Calculated properties

Ni2Au8Zn in C2/m by r²SCAN → density of states at the Fermi level 0.45 per eV per atom
Ag₂YLa₃ in No. 26 by r²SCAN → density of states at the Fermi level 0.97 per eV per atom